[DFT (PBEsol)] trigonal CaMg6B2 (P3m1): cell volume (Z = 1) = 172.1 Å³
[r²SCAN+U] LuCuO3 (Pna21): cell volume = 474.4 Å³, number of formula units Z = 8